Calculated properties

When TeAsI [C2] is calculated with LAK (remark: doubtful: it includes the strain energy of another functional's geometry), the energy difference ΔE with respect to the P21/m ordered configuration is 85.77 meV per atom.